AuAsS (Pca21) / r2SCAN, static, by perturbation theory / static SHG d_max (parallel polarizations) 137.14 pm/V / powder average of the second-order non-linear coefficient d at zero frequency 60.53 pm/V